Calculated properties

When AlCu (space group I41/amd) is calculated with r2SCAN, the unit cell volume is 105.5 Å³, the number of atoms in the cell is 8 and the volume per atom is 13.18 Å³.
When Ru11Rh (space group Pmm2) is calculated with SevenNet-0 (machine-learned potential), the unit cell volume is 168.7 Å³ and the number of formula units Z is 1.
When V6GaSb (space group Pm-3) is calculated with SOGGA11, the unit cell volume (8 atoms) is 121.4 Å³ and the volume per atom is 15.17 Å³.
We ran r2SCAN on AlHfTe2 (space group P-3m1) and found that its unit cell volume (Z = 1) is 108.7 Å³.
When Rh4Co4Hg4AlGa3 (space group P-43m) is calculated with PBEsol, the unit cell volume is 229.0 Å³ and the number of formula units Z is 1.
When Sc2In3BN6 (space group Cm) is calculated with PET-OMat-S (machine-learned potential), the unit cell volume is 328.2 Å³, the number of atoms in the cell is 24 and the volume per atom is 13.67 Å³.
When Ba3Mg2Hf3As10 (space group Amm2) is calculated with PET-OMat-S (machine-learned potential), the unit cell volume is 901.8 Å³ and the number of formula units Z is 2.
When MgFe2PdO6 (space group R3) is calculated with r2SCAN+U, the unit cell volume (hexagonal axes, Z = 3) is 310.5 Å³.